Simulation summary

| crystal | space group | case | theory | net magnetic moment [μB per atom] | observed |
|---|---|---|---|---|---|
| Fe3Al | Fm-3m | - | revPBE+D3 | 1.47 | saturation moment per atom = 1.3 μB |
| orthorhombic La7Pt2In2 | Imm2 | - | r2SCAN | 0.00 | - |
| SrFeB | P4/nmm | (100) surface, 5.5 Å film | HSE06 | 0.61 | - |
| orthorhombic KMgP7 | P2_12_12_1 | - | r2SCAN | 0.00 | - |
| orthorhombic ordered Ga0.75Al0.25N | Cmcm | - | HSE06 | 0.00 | - |
| trigonal Hf6CO | P-31c | - | r2SCAN | 0.00 | - |
| SrRh2O6 | P-31m | - | HISS | 0.44 | - |
| Ti5Mn3 | P4/mmm | - | r2SCAN | 0.19 | - |
| ZrV2Ga4 | I4/mmm | - | r2SCAN | 0.00 | - |
| RbZnIn2P3 | P42/mmc | - | r2SCAN | 0.00 | - |
| tetragonal ZrCrGa5 | P4/mmm | - | r2SCAN | 0.00 | - |
| CaPtSbO6 | P-31c | - | r2SCAN | 0.11 | - |
| rhombohedral ordered Na0.5Li0.5NiF3 | R3 | - | r2SCAN+U | 0.00 | - |
| tetragonal Ba5Yb8Zn4O21 | I4/m | - | r2SCAN | 0.00 | - |
| orthorhombic MgRuO4 | Cmmm | - | r2SCAN | 0.00 | - |
| CaCoNiSn2 | I-4m2 | - | HSE06 | 0.33 | - |
| triclinic Li2FeWO6 | P1 | - | r2SCAN+U | 0.00 | - |
| orthorhombic Pb2MnNpS5 | Cmc2_1 | - | r2SCAN | 0.00 | - |
| Ba2MnAlN3 | P1 | - | r2SCAN | 0.07 | - |
| hexagonal Sc3FeAl3Sn2 | P-62m | - | r2SCAN | 0.00 | - |
| triclinic Mn5Fe4O12 | P-1 | - | r2SCAN+U | 0.14 | - |
| orthorhombic TaFe4B2 | Cmmm | - | r2SCAN | 1.34 | - |
| cubic Laves phase lanthanum dialuminide | Fd-3m | - | r2SCAN | 0.00 | - |
| NaCuO | I4/mmm | - | HSE06 | 0.00 | - |
| trigonal InGeCrF6 | P3 | - | rVV10 | 0.33 | - |
| hexagonal HfSn4Ta3S8 | P6_3/mmc | - | r2SCAN+rVV10 | 0.00 | - |
| P4O6 | P21/m | - | r2SCAN+rVV10 | 0.00 | - |
| orthorhombic CuCdVO4 | Cmcm | - | r2SCAN | 0.00 | - |
| rhombohedral Nb2Cr3Ga | R-3m | - | r2SCAN | 0.00 | - |
| Fe-langasite Sr3Fe3TaSi2O14 | - | - | r2SCAN+U | 0.22 | - |
| Sc4Si7 | Fmm2 | - | r2SCAN | 0.00 | - |
| orthorhombic Y2Co3Ge5 | Ibam | - | r2SCAN | 0.09 | - |